Computed values

compound, space group, system, functional, remark, result
PdAu12In6, R-3, "(0001)-oriented surface, 8.0-Å-thick slab", optB86b-vdW, doubtful: it includes the strain energy of another functional's geometry, E_surf 0.73 J/m2
YSc2Pt9, P4/mmm, -, r²SCAN, -, (ρλ)_max (worst transport axis) 13.7 ×10⁻¹⁶ Ω m²